r²SCAN with HSE06 band edges predicts that Ga2AsSb (110) contacted by Ti2Ga3 (remark: this method failed its lab check) has an Ec − EF at the interface of 0.04 eV and an EF − Ev at the interface of 0.37 eV.
r²SCAN+rVV10 with HSE06 band edges gives an Im-3m Na (100) contact to Fm-3m MgO (100), fit 2 (remark: this method failed a lab check: a barrier's change between two metals on one substrate) an Ec − EF at the interface of 2.34 eV and an EF − Ev at the interface of 4.36 eV.